DFT results

* Dy4RhCd (F-43m): r2SCAN mean Bader charge (Dy) 0.95 e, mean Bader charge (Rh) -2.39 e, mean Bader charge (Cd) -1.38 e
* Pca2_1 ZrO2(100)/Fm-3m KF(100): r2SCAN+rVV10 with HSE06 band edges valence offset (film less substrate) 1.62 eV, conduction offset (film less substrate) -1.28 eV
* MgBaF4 (Cmc2_1, orthorhombic): r2SCAN+rVV10 isotropic shear modulus 35.7 GPa, isotropic Young's modulus 89.5 GPa, isotropic Poisson's ratio 0.255, elastic constant C11 147 GPa, elastic constant C12 33.9 GPa, elastic constant C13 66.9 GPa [experimental value: shear modulus = 33.18 GPa (orthorhombic, 293 K, Hill average of measured single-crystal constants, ultrasonic pulse), Poisson's ratio = 0.269 (orthorhombic, 293 K, Hill average of single-crystal constants, ultrasonic pulse)]
* Si2N2O (Cmc2_1, orthorhombic), V_Si–V_N pair: HSE06 (remark: v_N–v_Si(-2) can rearrange into a lower defect; v_N–v_Si can rearrange into a lower defect; v_N(0) can rearrange into a lower defect; v_N can rearrange into a lower defect; the host may rearrange around v_Si(-2); v_Si can rearrange into a lower defect) binding energy (positive if they attract) (Fermi level at mid-gap) 5.03 eV
* Sn6PdCa2 (Amm2, orthorhombic): r2SCAN reflectance (450 nm) 56 %, reflectance (550 nm) 61 %, reflectance (633 nm) 62 %, reflectance (650 nm) 62 %
* BiRh (Pnma, orthorhombic): r2SCAN field gradient Vzz (Rh) 1.49 ×10²¹ V/m², field gradient's asymmetry (Rh) 0.63, field gradient Vzz (Bi) 29.6 ×10²¹ V/m², field gradient's asymmetry (Bi) 0.70, quadrupole coupling size (Bi) 302 MHz, highest NQR line (Bi) 48.4 MHz
* Hg2In4P5Se (Cm): r2SCAN+rVV10 shear modulus 20 GPa, Young's modulus 55 GPa
* MnV2Ge (Ama2, orthorhombic): r2SCAN resistivity times mean free path along worst axis 31.2 ×10⁻¹⁶ Ω m², spin polarisation of current 33 %
* Be2Si2AsP3 (C2, monoclinic): r2SCAN+SOC undoped conductivity over relaxation time (600 K) 2.8e-05 ×10¹⁸ per Ω m s, undoped conductivity over relaxation time (900 K) 0.0036 ×10¹⁸ per Ω m s
* F-43m BP(110)/F-43m BeSe(110): r2SCAN+rVV10 with HSE06 band edges valence offset (film less substrate) 0.94 eV, conduction offset (film less substrate) -0.44 eV
* HgPb2Sn2Se5 (Cm, monoclinic): PBEsol formation energy -0.40 eV/atom
* UBa2KSe5 (Immm, orthorhombic): r2SCAN+rVV10 field gradient Vzz (K) 0.89 ×10²¹ V/m², field gradient's asymmetry (K) 0.62, quadrupole coupling size (K) 1.29 MHz, highest NQR line (K) 0.686 MHz, field gradient Vzz (Ba) -6.08 ×10²¹ V/m², field gradient's asymmetry (Ba) 0.30